| crystal | symmetry | case | method | surface ionization energy [eV] |
|---|---|---|---|---|
| Cr2Te4O11 | P21/c | (100) surface, ending in O over Te, O and O, from the bulk band edges | hybrid DFT (HSE06) | 7.4 |